MgAs₂ (space group C2/m) by r2SCAN, intrinsic part, bands filled at 300 K → spin Hall conductivity in r2SCAN with the spin along its own flow 30 ħ/e S/cm, spin Hall conductivity in r2SCAN 57 ħ/e S/cm